FeNiPt₂ (I4/mmm) by r2SCAN with spin-orbit coupling in second variation → orbital magnetic moment of the most magnetic atom (r2SCAN) 0.072 μ_B
CrWI₂Cl₄ (P1̄) by r2SCAN with spin-orbit coupling in second variation → orbital magnetic moment of the most magnetic atom (r2SCAN) 0.010 μ_B
KBiFeOsO6 (R3) by r2SCAN with spin-orbit coupling in second variation → orbital magnetic moment of the most magnetic atom (r2SCAN) 0.046 μ_B